Calculated properties

orthorhombic Rb2PtSb2 (#63) | PBE | unit cell volume (Z = 4): 749.0 Å³ | volume per atom: 37.45 Å³
FeSi-type RhSn | r2SCAN | unit cell volume: 137.1 Å³ | number of formula units Z: 4
monoclinic NaCu3Se2 (#12) | r2SCAN+rVV10 | unit cell volume (24 atoms): 427.2 Å³ | volume per atom: 17.80 Å³
monoclinic Hf2N2O (#11) | r2SCAN+rVV10 | unit cell volume: 123.0 Å³ | number of atoms in the cell: 10 | volume per atom: 12.30 Å³
hexagonal ScCo3B2 (#191) | PBE | unit cell volume: 61.44 Å³ | number of atoms in the cell: 6 | volume per atom: 10.24 Å³
orthorhombic Bi4Sc4TiSn3O24 (#35) | r2SCAN+rVV10 | unit cell volume: 892.8 Å³ | number of formula units Z: 2 | volume per atom: 12.40 Å³
In5NP4 (R3m) | GFN1-xTB (tight binding) | unit cell volume (hexagonal axes): 744.3 Å³ | number of atoms in the cell: 30
BaZnAsF (P4/nmm) | LAK | unit cell volume: 177.6 Å³ | number of formula units Z: 2 | volume per atom: 22.20 Å³
cubic Cu5CdV2O12 (#201) | r2SCAN | unit cell volume: 384.0 Å³ | number of atoms in the cell: 40
CuSO4 (Pnma) | r2SCAN | unit cell volume: 272.4 Å³ | number of atoms in the cell: 24
monoclinic Y2Ta3Si4 (#14) | r2SCAN | unit cell volume (18 atoms): 319.7 Å³
zinc blende InN | PET-OMAD-S+D3(BJ) (machine-learned potential) | unit cell volume: 121.9 Å³ | number of atoms in the cell: 8
RbZn4P2As (P4/mmm) | LDA | unit cell volume (8 atoms): 160.0 Å³ | volume per atom: 20.00 Å³
cubic Hg2O (#224) | PBE | unit cell volume: 149.3 Å³ | number of atoms in the cell: 6 | volume per atom: 24.89 Å³
HgAsP (R3m) | PBE0 (remark: doubtful: it relaxed to a cell whose proportions differ from the given one's by over 8%) | unit cell volume (hexagonal axes, 9 atoms): 240.9 Å³ | volume per atom: 26.77 Å³
PdCd (P4/mmm) | r2SCAN | unit cell volume: 33.80 Å³ | number of atoms in the cell: 2
trigonal TiSeO (#144) | r2SCAN | unit cell volume (Z = 3): 216.7 Å³
orthorhombic ZrTiN2Cl2 (#25) | SevenNet-0+D3(BJ) (machine-learned potential) | unit cell volume: 109.1 Å³ | number of formula units Z: 1
PtAl6Si2 (P-62m) | MACE-MPA-0 (machine-learned potential) | unit cell volume: 147.1 Å³ | number of atoms in the cell: 9
CsLi2Sb (Fm-3m) | SevenNet-l3i5 (machine-learned potential) | unit cell volume (Z = 4): 453.9 Å³
VMo (Pm-3m) | MS-PBEl | unit cell volume: 28.67 Å³ | number of formula units Z: 1
rhombohedral CdSnN2 (#160) | LDA | unit cell volume (hexagonal axes, 12 atoms): 182.9 Å³
MnIrCoSi (Imm2) | PBEsol | unit cell volume: 97.11 Å³ | number of atoms in the cell: 8
rhombohedral Mn7Co (#166) | HISS | unit cell volume (hexagonal axes): 416.9 Å³ | number of formula units Z: 3
TaNb3Se2 (C2/m) | r2SCAN | unit cell volume: 449.3 Å³ | number of formula units Z: 4
tetragonal LaTaO4 (#115) | PET-MAD-S 1.6+D3(BJ) (machine-learned potential) | unit cell volume: 73.91 Å³ | number of formula units Z: 1
orthorhombic Sr3Al5P (#59) | r2SCAN | unit cell volume: 1859 Å³ | number of formula units Z: 8
trigonal VSnS3Se (#156) | PBE+D3(BJ) | unit cell volume: 123.3 Å³ | number of atoms in the cell: 6 | volume per atom: 20.54 Å³
monoclinic CdV2O6 (#12) | PBE0 | unit cell volume: 259.2 Å³ | number of formula units Z: 2 | volume per atom: 14.40 Å³
CaZrMn4Si4 (P4/mmm) | r2SCAN | unit cell volume (10 atoms): 152.9 Å³
hexagonal HfZr3P4 (#187) | PET-OMAD-S (machine-learned potential) | unit cell volume: 287.5 Å³ | number of atoms in the cell: 16
triclinic Ag2PdCl5 (#2) | r2SCAN | unit cell volume: 365.9 Å³ | number of atoms in the cell: 16